According to r2SCAN+rVV10, harmonic, TmScRh2Te2 (P21/m) has a DFT (r2SCAN) frequency of the lowest-lying period-doubling lattice mode (imaginary taken as negative) of 34 cm-1, a highest Γ-point phonon frequency without LO-TO splitting (r2SCAN) of 221 cm-1, a lowest Γ-point optical phonon frequency (r2SCAN, negative if imaginary) of 43 cm-1, an avg. phonon freq. (DFT, r2SCAN) of 130 cm-1, a zero-point energy (ZPE) calculated with r2SCAN of 24.1 meV/atom and a r2SCAN ratio of the top to the bottom of the first phonon gap (1 if gapless) of 1.